DFT results

formula	symmetry	theory	remark	cell volume [Å³]	number of formula units Z
FeMn₃Co₂Pt₄	#38	GGA-PBEsol	not the ground state	265.6	2